Computed values

r2SCAN predicts that Sr2TiO(PO4)2 (Cc) has an isochoric heat capacity (50 K) of 39 J/(mol K), an isochoric heat capacity (100 K) of 105 J/(mol K), an isochoric heat capacity (200 K) of 190 J/(mol K), an isochoric heat capacity (298 K) of 239 J/(mol K), an isochoric heat capacity (600 K) of 308 J/(mol K) and an isochoric heat capacity (1000 K) of 332 J/(mol K). r2SCAN+rVV10 gives monoclinic Sn3F8 (P21/c, No. 14) an isochoric heat capacity (50 K) of 67 J/(mol K), an isochoric heat capacity (100 K) of 139 J/(mol K), an isochoric heat capacity (200 K) of 209 J/(mol K), an isochoric heat capacity (298 K) of 239 J/(mol K), an isochoric heat capacity (600 K) of 264 J/(mol K) and an isochoric heat capacity (1000 K) of 271 J/(mol K).